DFT results

- B3 MgS, V(Mg)^0, Mg-rich: DFT (r2SCAN) energy of formation 6.8 eV
- Ti4AgIn3 in I4/mmm, No. 139, V(Ag)^0, 32-atom cell, from the pure elements: r2SCAN+SOC (remark: doubtful: it includes the strain energy of another functional's geometry) energy of formation 1.8 eV